DFT results

[r2SCAN with spin–orbit coupling] Sb4Te3 (#166) (remark: The undoped crystal's own electrons and holes change the coefficient by 10 μV/K or more up to 10²⁰ per cm³ at 300 K, up to 10²⁰ at 600 K and up to 10²⁰ at 900 K, and the second set's often at heavier doping and lower temperature too. Those values, of which some even have their sign reversed, hang on the overlap, and on giving electrons and holes the same relaxation time. r2SCAN can close a real gap. HSE06 gives these bands no gap): intrinsic Seebeck coefficient along the a axis at room temperature = 56 μV/K, intrinsic Seebeck coefficient along the a axis at 600 K = 51 μV/K
[r2SCAN with spin–orbit coupling] Sr5Mo2N7 (#2) (remark: The undoped crystal's own electrons and holes change the coefficient by 10 μV/K or more up to 10¹⁸ per cm³ at 900 K, and the second set's often at heavier doping and lower temperature too. Those values hang on the gap, and on giving electrons and holes the same relaxation time. r2SCAN usually makes a gap too narrow. HSE06 gives these bands a gap of 2.09 eV; The holes are so heavy that they may hop rather than move in bands, which the calculation assumes): intrinsic Seebeck coefficient at 900 K = -700 μV/K
[HSE06 with spin–orbit coupling] Tl2ZrS3 (#11): intrinsic S(900 K) along the σ_max axis = 653 μV/K, undoped Seebeck coefficient along the second-best conducting direction at 900 K = -438 μV/K, intrinsic thermopower along the third most conductive direction at 900 K = 112 μV/K
[HSE06 with spin–orbit coupling] Sr2Bi3 (#52): intrinsic Seebeck coefficient along the c axis at room temperature = -5 μV/K, intrinsic Seebeck coefficient along the c axis at 600 K = -9 μV/K, intrinsic Seebeck coefficient along the c axis at 900 K = -12 μV/K
[r2SCAN with spin–orbit coupling] löllingite (iron diarsenide) (remark: The undoped crystal's own electrons and holes change the coefficient by 10 μV/K or more up to 10¹⁹ per cm³ at 600 K and up to 10²⁰ at 900 K, and the second set's often at heavier doping and lower temperature too. Those values, of which some even have their sign reversed, hang on the gap, and on giving electrons and holes the same relaxation time. r2SCAN usually makes a gap too narrow. HSE06 gives these bands a gap of 1.29 eV): intrinsic Seebeck coefficient along the c axis at room temperature = -366 μV/K, intrinsic Seebeck coefficient along the c axis at 600 K = -246 μV/K, intrinsic Seebeck coefficient along the c axis at 900 K = -206 μV/K
[r2SCAN with spin–orbit coupling] As2P (#12) (remark: The undoped crystal's own electrons and holes change the coefficient by 10 μV/K or more up to 10¹⁸ per cm³ at 900 K, and the second set's often at heavier doping and lower temperature too. Those values hang on the gap, and on giving electrons and holes the same relaxation time. r2SCAN usually makes a gap too narrow. HSE06 gives these bands a gap of 1.47 eV): intrinsic Seebeck coefficient at 600 K = -275 μV/K, intrinsic Seebeck coefficient at 900 K = -223 μV/K
[r2SCAN with spin–orbit coupling] TeSe4 (Cc) (remark: The undoped crystal's own electrons and holes change the coefficient by 10 μV/K or more up to 10¹⁸ per cm³ at 600 K and up to 10¹⁹ at 900 K, and the second set's often at heavier doping and lower temperature too. Those values hang on the gap, and on giving electrons and holes the same relaxation time. r2SCAN usually makes a gap too narrow. HSE06 gives these bands a gap of 1.09 eV): intrinsic S(600 K) along the σ_max axis = 297 μV/K, intrinsic S(900 K) along the σ_max axis = 229 μV/K, undoped Seebeck coefficient along the second-best conducting direction at 600 K = 245 μV/K, undoped Seebeck coefficient along the second-best conducting direction at 900 K = 194 μV/K, intrinsic thermopower along the third most conductive direction at 600 K = -625 μV/K, intrinsic thermopower along the third most conductive direction at 900 K = -406 μV/K
[r2SCAN with spin–orbit coupling] Na3As-type sodium antimonide (remark: The undoped crystal's own electrons and holes change the coefficient by 10 μV/K or more up to 10¹⁸ per cm³ at 900 K, and the second set's often at heavier doping and lower temperature too. Those values hang on the gap, and on giving electrons and holes the same relaxation time. r2SCAN usually makes a gap too narrow. HSE06 gives these bands a gap of 0.85 eV): intrinsic Seebeck coefficient at 600 K = -570 μV/K, intrinsic Seebeck coefficient at 900 K = -390 μV/K
[r2SCAN with spin–orbit coupling] rock salt lanthanum phosphide (#225) (remark: The undoped crystal's own electrons and holes change the coefficient by 10 μV/K or more up to 10¹⁹ per cm³ at 300 K, up to 10²⁰ at 600 K and up to 10²⁰ at 900 K, and the second set's often at heavier doping and lower temperature too. Those values, of which some even have their sign reversed, hang on the gap, and on giving electrons and holes the same relaxation time. r2SCAN usually makes a gap too narrow. HSE06 gives these bands a gap of 0.07 eV): intrinsic Seebeck coefficient at room temperature = -111 μV/K, intrinsic Seebeck coefficient at 600 K = -66 μV/K, intrinsic Seebeck coefficient at 900 K = -35 μV/K
[HSE06 with spin–orbit coupling] SnSe3 (#11): intrinsic thermopower along the third most conductive direction at room temperature = 8 μV/K, intrinsic thermopower along the third most conductive direction at 900 K = -19 μV/K
[HSE06 with spin–orbit coupling] Ta2Rh2InSb (#122): intrinsic Seebeck coefficient along the a axis at 900 K = -98 μV/K, intrinsic Seebeck coefficient along the c axis at 600 K = -841 μV/K, intrinsic Seebeck coefficient along the c axis at 900 K = -590 μV/K
[r2SCAN with spin–orbit coupling] ScSb3Te6 (#166) (remark: The undoped crystal's own electrons and holes change the coefficient by 10 μV/K or more up to 10¹⁸ per cm³ at 600 K and up to 10¹⁹ at 900 K, and the second set's often at heavier doping and lower temperature too. Those values, of which some even have their sign reversed, hang on the gap, and on giving electrons and holes the same relaxation time. r2SCAN usually makes a gap too narrow. HSE06 gives these bands a gap of 0.87 eV): intrinsic Seebeck coefficient along the a axis at room temperature = -152 μV/K, intrinsic Seebeck coefficient along the a axis at 600 K = -116 μV/K, intrinsic Seebeck coefficient along the a axis at 900 K = -107 μV/K, intrinsic Seebeck coefficient along the c axis at room temperature = 1046 μV/K, intrinsic Seebeck coefficient along the c axis at 600 K = 606 μV/K, intrinsic Seebeck coefficient along the c axis at 900 K = 423 μV/K